First-principles data

rock-salt RbCl (space group Fm-3m)
functional: HSE06
unit cell volume (8 atoms): 295.2 Å³

LiNiB (space group Fddd, No. 70)
functional: PBE
unit cell volume: 463.2 Å³
number of atoms in the cell: 48
volume per atom: 9.650 Å³

NiFe2S6 (space group Pnnm, No. 58)
functional: r²SCAN+rVV10
unit cell volume: 252.0 Å³
number of atoms in the cell: 18

MgHg2MnTe4 (space group I-42m, No. 121)
functional: r²SCAN+rVV10
unit cell volume (16 atoms): 534.9 Å³

Sn2ZrTiO6 (space group P4/mmm)
functional: PBEsol
unit cell volume (10 atoms): 129.9 Å³
volume per atom: 12.99 Å³

Ba2In3Ga4Al (space group P-4m2, No. 115)
functional: r²SCAN
unit cell volume: 254.0 Å³
number of formula units Z: 1
volume per atom: 25.40 Å³

Ba2SrInGaSn2 (space group P1, No. 1)
functional: MACE-MPA-0 (machine-learned potential)
unit cell volume (14 atoms): 497.5 Å³
volume per atom: 35.54 Å³

Ba4Zr3PbO12 (space group Im-3m, No. 229)
functional: r²SCANh
unit cell volume: 597.5 Å³
number of formula units Z: 2

SiGeC14 (space group Imm2)
functional: PET-MAD-S 1.6 (machine-learned potential)
unit cell volume (32 atoms): 224.5 Å³

GeAs2S2Te2 (space group Imm2, No. 44)
functional: r²SCAN
unit cell volume: 354.1 Å³
number of atoms in the cell: 14

Zr3Pt4P4 (space group I-42m)
functional: r²SCAN+D3(BJ)
unit cell volume: 421.0 Å³
number of atoms in the cell: 22

TiPtNiZn (space group I-4m2, No. 119)
functional: LDA
unit cell volume (Z = 2): 104.0 Å³

La2ScGaO6 (space group P4/mmm)
functional: MACE-MPA-0 (machine-learned potential)
unit cell volume: 127.4 Å³
number of formula units Z: 1

In2Al4N5As (space group Cm, No. 8)
functional: HSE06
unit cell volume (24 atoms): 325.5 Å³

AgAlPbS4 (space group C2, No. 5)
functional: r²SCAN
unit cell volume (42 atoms): 1031 Å³
volume per atom: 24.56 Å³

BaSr2V2O6 (space group C2/m, No. 12)
functional: PBE+U
unit cell volume (Z = 2): 335.5 Å³

CsNa2Au3Br6 (space group C2/m, No. 12)
functional: PBEsol
unit cell volume: 940.8 Å³
number of formula units Z: 2

Ag2HgGeTe2Se2 (space group C2)
functional: r²SCAN+rVV10
unit cell volume (16 atoms): 453.3 Å³

Cd3BeSe4 (space group I-42m, No. 121)
functional: r²SCAN+rVV10
unit cell volume (16 atoms): 399.7 Å³

B13O6S9 (space group P3, No. 143)
functional: r²SCAN+rVV10
unit cell volume: 712.9 Å³
number of atoms in the cell: 56

K2Ca3Ge8 (space group C2/m, No. 12)
functional: r²SCAN
unit cell volume: 730.9 Å³
number of atoms in the cell: 26

ordered W0.75Mo0.25 (space group Pm-3n, No. 223)
functional: MACE-MPA-0 (machine-learned potential)
unit cell volume (8 atoms): 128.9 Å³

fcc calcium (space group Fm-3m, No. 225)
functional: PET-MAD-S 1.6 (machine-learned potential)
unit cell volume (4 atoms): 172.5 Å³
volume per atom: 43.12 Å³

B2 HfRh
functional: r²SCAN
unit cell volume: 34.68 Å³
number of formula units Z: 1

MgRhSi (space group Pnma, No. 62)
functional: r²SCAN
unit cell volume: 183.7 Å³
number of atoms in the cell: 12

TaNb3B2C2 (space group Cm)
functional: HSE06
unit cell volume: 172.2 Å³
number of atoms in the cell: 16

Sc8AsP3S4 (space group R-3m)
functional: r²SCAN
unit cell volume (hexagonal axes, Z = 3): 888.5 Å³

Ru2Co2NiSi10 (space group C2/m)
functional: r²SCAN
unit cell volume (Z = 2): 401.9 Å³

ZrPtPd2 (space group P4/mmm, No. 123)
functional: PBEsol
unit cell volume (Z = 1): 62.87 Å³
volume per atom: 15.72 Å³

Ag15CuGa8B8O32 (space group C2)
functional: r²SCANh
unit cell volume (Z = 2): 1420 Å³

LiYTe2 (space group R3m)
functional: optB88-vdW
unit cell volume (hexagonal axes): 440.4 Å³
number of atoms in the cell: 12
volume per atom: 36.70 Å³

IrCu3 (space group Pm-3m, No. 221)
functional: r²SCAN+rVV10
unit cell volume (4 atoms): 48.68 Å³